With MS-PBEl, we obtain for LiZrCu4 intermetallic in F-43m (+4.5% shear, axes [110] and [001]) a D(E) averaged from about 0.2 eV below to about 0.2 eV above E_F of 0.564 states/eV per atom.
With DFT-HSE06, we obtain for Ca2Pb4Te2Se3S in Pmmm a calculated density of 6.619 g/cc, a ⟨d_NN⟩ of 3.045 Å, a cell parameter a of 4.358 Å, a unit cell dimension b of 6.260 Å, a lattice constant c of 13.18 Å and an avg. distance from Te to its 6 NNs of 3.158 Å.
With r²SCAN+rVV10, we obtain for LaSb2P in Pm a reflectance at 450 nm of 48 %, a reflectance at 550 nm of 52 %, a reflectance at 633 nm of 57 % and a reflectance at 650 nm of 57 %.
With HSE06 + spin-orbit coupling, we obtain for the junction between MgS and Hg0.5Zn0.5S on ZnSe(001) a ΔE_c (Hg0.5Zn0.5S relative to MgS) of -1.688 eV, a ΔE_v (MgS relative to Hg0.5Zn0.5S) of -1.270 eV, a theoretical bandgap of MgS of 4.539 eV and a theoretical bandgap of Hg0.5Zn0.5S of 1.580 eV.
Calculations on BeCdSi2P4 in Ama2 with PET-OMat-S (machine-learned potential) yield a bulk elastic modulus of 73 GPa.
Calculations on Ta4W3Mo4 in C2/m with DFT-r2SCAN yield a plasma frequency of 6.03 eV, a square root of the mean-square Fermi velocity of 7.37 ×10⁵ m/s, a ρ_0 × λ of 10.7 ×10⁻¹⁶ Ω m², a minimum plasma energy ħω_p of 5.26 eV, an ω_p,max of 6.84 eV and a product of bulk resistivity and mean free path (ρ_0λ) along the optimal axis of 8.35 ×10⁻¹⁶ Ω m².
With DFT-r2SCAN, we obtain for the calcium lanthanum silver fluoride Ca2LaAgF8 in I4/mmm a Frohlich constant for electrons of 3.79, a binding energy of the electron polaron of 207 meV, a polaron mass for electrons of 1.5 m₀ and a mean LO phonon frequency ω_LO of 52 meV.
Calculations on Y4Ni4Ga intermetallic in C2/m with DFT-r2SCAN yield an interband ε_2 at 0.5 eV of 84, an interband ε_2 at 0.75 eV of 56, an interband ε_2 at 1 eV of 37, an interband ε_2 at 1.25 eV of 24, an interband ε_2 at 1.5 eV of 20 and an interband ε_2 at 2 eV of 18.
Calculations on monoclinic TiS3(001) on cubic BaSnO3(110) with r²SCAN+rVV10 with HSE06 band edges yield a ΔE_v (TiS3 relative to BaSnO3) of 1.59 eV and a ΔE_c (TiS3 relative to BaSnO3) of 0.0886 eV.
Calculations on C8H22I4N2Pb in P2_1/c with r²SCAN+rVV10 yield an electron effective mass m* of 0.46 m₀.
With DFT-r2SCAN, we obtain for LuSb2O4I in P4/mmm a mean Bader effective charge Q_B of Lu of 2.26 e, a mean Bader effective charge Q_B of Sb of 1.87 e, a mean Bader effective charge Q_B of O of -1.36 e and a mean Bader effective charge Q_B of I of -0.57 e.
With r²SCAN+U, we obtain for Ni3TeO8 in P2 a net spin moment μ_S from a spin-orbit calculation of 4.00 μB per formula unit.
Calculations on Ti2V5W5 intermetallic in P3m1 with DFT-r2SCAN yield a Ti spin moment magnitude (with SOC) of 0.52 μ_B and a net spin moment μ_S from a spin-orbit calculation of 4.03 μB per formula unit.
Calculations on Na4Be2SnSi6O18·2H2O in C2/c with DFT-r2SCAN yield a volume of 11.0 Å³ per atom.
Calculations on the barium cadmium nitride BaCd2N2 in P-3m1 with SCAN (remark: doubtful: the gap is so narrow that the bands may be crossed or inverted) yield a theoretical smallest direct gap of 0.085 eV.
Calculations on CdI2-type ZrSe2 with r²SCAN + spin-orbit coupling (remark: The undoped crystal's own electrons and holes change the coefficient by 10 μV/K or more up to 10¹⁹ per cm³ at 600 K and up to 10¹⁹ at 900 K, and the second set's often at heavier doping and lower temperature too. Those values hang on the gap, and on giving electrons and holes the same relaxation time. r2SCAN usually makes a gap too narrow. HSE06 gives these bands a gap of 0.80 eV) yield a thermopower S (undoped, a direction, 300 K) of -344 μV/K, a thermopower S (undoped, a direction, 600 K) of -174 μV/K, a thermopower S (undoped, a direction, 900 K) of -125 μV/K, an intrinsic Seebeck coefficient along the c axis at room temperature of 613 μV/K, an intrinsic Seebeck coefficient along the c axis at 600 K of 379 μV/K and an intrinsic Seebeck coefficient along the c axis at 900 K of 301 μV/K.
Calculations on Bi2Po2Se in R-3m with r²SCAN+rVV10 yield an occupied Se 4p band centre relative to the VBM of -2.65 eV.
Calculations on Heusler ScPd2Al in Fm-3m with DFT-r2SCAN yield a lattice vibrational free energy at 50 K of 29 meV/atom, a lattice vibrational free energy at 100 K of 24 meV/atom, a lattice vibrational free energy at 200 K of 3 meV/atom, a lattice vibrational free energy at 298 K of -30 meV/atom, a lattice vibrational free energy at 600 K of -172 meV/atom and a lattice vibrational free energy at 1000 K of -419 meV/atom.
Calculations on the lutetium nickel boride Lu5Ni19B6 in P6/mmm with DFT-r2SCAN yield an interband ε_2 at 0.5 eV of 85, an interband ε_2 at 0.75 eV of 57, an interband ε_2 at 1 eV of 46, an interband ε_2 at 1.25 eV of 32, an interband ε_2 at 1.5 eV of 26 and an interband ε_2 at 2 eV of 21.
With DFT-r2SCAN, we obtain for the barium palladium platinum arsenide BaPd2PtAs2 in I4/mmm a zz component of the Ba electric-field-gradient tensor in its principal axis system of 10.0 ×10²¹ V/m², an asymmetry parameter of the electric field gradient at Ba of 0.00, an absolute value of eQV_zz/h at the barium nucleus of 57.1 MHz, a highest Ba NQR frequency of 28.6 MHz, a zz component of the As electric-field-gradient tensor in its principal axis system of -8.18 ×10²¹ V/m² and an asymmetry parameter of the electric field gradient at As of 0.00.
With HSE06 + spin-orbit coupling, we obtain for holes in In2SbP in I-42d a maximum power factor divided by relaxation time at room temperature with a Seebeck coefficient magnitude of at least 100 μV/K of 5.3 ×10¹⁰ W/(m K² s), a maximum power factor divided by relaxation time at 600 K with a Seebeck coefficient magnitude of at least 100 μV/K of 19 ×10¹⁰ W/(m K² s) and a maximum power factor divided by relaxation time at 900 K with a Seebeck coefficient magnitude of at least 100 μV/K of 42 ×10¹⁰ W/(m K² s).
Calculations on the nickel platinum antimonide Ni6PtSb in P-6m2 with DFT-r2SCAN yield a plasma frequency of 3.66 eV, a square root of the mean-square Fermi velocity of 2.14 ×10⁵ m/s, a ρ_0 × λ of 10.3 ×10⁻¹⁶ Ω m², a minimum plasma energy ħω_p of 3.42 eV, an ω_p,max of 4.10 eV and a product of bulk resistivity and mean free path (ρ_0λ) along the optimal axis of 8.50 ×10⁻¹⁶ Ω m².
With r²SCAN+rVV10, we obtain for Cs4H2BrCl in P2/m a ΔH_f of -1.21 eV atom⁻¹.
With HSE06 + spin-orbit coupling, we obtain for Cu2MoSe4 in I-42m a σ_a/τ (undoped, 900 K) of 0.0012 ×10¹⁸ per Ω m s and an undoped electrical conductivity over relaxation time along the c axis at 900 K of 0.00060 ×10¹⁸ per Ω m s.